Q: What does r2SCAN+rVV10 give for Al$_4$CoIr$_2$ (space group R$\bar{3}$m)?
A: The volume of the conventional unit cell (hexagonal axes) is 297.7 Å³, the number of atoms in the cell is 21 and the volume per atom is 14.18 Å³.